Computed values

optB86b-vdW gives GeSbSe2I [C2/m] a volume of the conventional unit cell (20 atoms) of 569.2 Å³.

DFT (r2SCAN) predicts that Cu₂LaLuO₂Te₂ [P4mm] has a volume of the conventional unit cell (Z = 1) of 153.9 Å³ and a volume per atom of 19.23 Å³.

DFT (r2SCAN) gives zirconium titanium sulfide (ZrTiS₄) [R3̄m] a volume of the conventional unit cell (hexagonal axes) of 325.3 Å³ and a number of formula units Z of 3.

DFT (PBEsol) gives Y2Zr2Se7 [C2/m] a volume of the conventional unit cell (Z = 2) of 685.3 Å³.

DFT (r2SCAN) gives Pt5B2 [C2/c] a volume of the conventional unit cell of 375.8 Å³, a number of atoms in the cell of 28 and a volume per atom of 13.42 Å³.

PET-MAD-S 1.6+D3(BJ) (machine-learned potential) predicts that SrThBr6 [C2/m] has a volume of the conventional unit cell (Z = 2) of 605.4 Å³.

DFT (PBE) predicts that Ga2AlN3 [C2/m] has a volume of the conventional unit cell (24 atoms) of 223.3 Å³.

EAM (force field) gives Ta₂WMo intermetallic [Fm3̄m] a volume of the conventional unit cell of 268.2 Å³ and a number of atoms in the cell of 16.

DFT (r2SCAN) predicts that cerium osmium silicide (CeOs₂Si₂) [I4/mmm] has a volume of the conventional unit cell (10 atoms) of 172.4 Å³.

r2SCAN+rVV10 predicts that manganese tantalum selenide (Mn₂TaSe₆) [C2/m] has a volume of the conventional unit cell of 395.8 Å³ and a number of formula units Z of 2.

r2SCAN+SOC predicts that Cu₂Ga₃ intermetallic [P3̄m1] has a volume of the conventional unit cell of 74.69 Å³, a number of atoms in the cell of 5 and a volume per atom of 14.94 Å³.

DFT (r2SCAN) gives UPt4B [P6/mmm] a volume of the conventional unit cell of 195.7 Å³ and a number of formula units Z of 2.

hybrid DFT (HSE06) predicts that cubic lanthanum aluminate has a volume of the conventional unit cell of 53.86 Å³ and a number of formula units Z of 1.

HSE06+D3 predicts that potassium sodium hydride (KNa₃H₄) [Pm3̄m] has a volume of the conventional unit cell of 120.6 Å³, a number of atoms in the cell of 8 and a volume per atom of 15.08 Å³.

r2SCAN+D3(BJ) predicts that Ta2W3S8Se2 [Cm] has a volume of the conventional unit cell of 571.2 Å³ and a number of formula units Z of 2.

rev-vdW-DF2 predicts that CaCuP [P63/mmc] has a volume of the conventional unit cell of 109.5 Å³, a number of formula units Z of 2 and a volume per atom of 18.26 Å³.